Calculated properties

compound  space group  theory  result
Cs1 O6 Sc1 Se2  Pnma  AM05  unit-cell volume 723.2 Å³; number of formula units Z 4
hcp Lu  -  r²SCAN+D3(BJ)  unit cell volume (2 atoms) 56.77 Å³
Mo1 Ni2 Ru2  Fmm2  MACE-MPA-0 (machine-learned potential)  unit-cell volume (20 atoms) 264.0 Å³
Cs1 Sc1 Te2  R-3m  HSE06 hybrid DFT  unit-cell volume (hexagonal axes) 432.6 Å³; number of atoms in the cell 12; volume per atom 36.05 Å³
Br1 Cl5 Ta2 Zn1  Cm  r²SCAN+D3(BJ)  unit cell volume 378.1 Å³; number of formula units Z 2
paraelectric SbSI  Pnma  rev-vdW-DF2  volume of the conventional unit cell (Z = 4) 358.8 Å³
Au1 Li1 Te1  P6_3/mmc  DFT (PBEsol)  unit-cell volume (Z = 2) 136.7 Å³
CdCu3SnSiO8  R3m  MACE-MPA-0 (machine-learned potential)  cell volume (hexagonal axes, 42 atoms) 493.4 Å³; volume per atom 11.75 Å³
I5 La1 Sr1  C2/c  r2SCAN meta-GGA  unit-cell volume (28 atoms) 1116 Å³
Cl2 Se2 Th1  C2/m  HSE06+D3(BJ)  cell volume V 560.7 Å³; number of formula units Z 4; volume per atom 28.04 Å³
Ag4 Mg6 Sr1  P-6m2  r2SCAN meta-GGA  unit-cell volume (11 atoms) 243.2 Å³; volume per atom 22.11 Å³
Ge2 Zr1  Fddd  DFT (PBEsol)  unit cell volume (24 atoms) 422.0 Å³
Hf1 S2 Se2 Sn1  C2/m  r²SCAN+D3(BJ)  volume of the conventional unit cell 294.9 Å³; number of formula units Z 2; volume per atom 24.58 Å³
C4 O1 Zr8  P-4m2  r2SCAN meta-GGA  unit cell volume 206.0 Å³; number of formula units Z 1; volume per atom 15.85 Å³
V3 Zn1  P4/mmm  DFT-LDA  cell volume V 50.82 Å³; number of atoms in the cell 4
Hf4CN2  F222  DFT (PBEsol)  cell volume (28 atoms) 371.1 Å³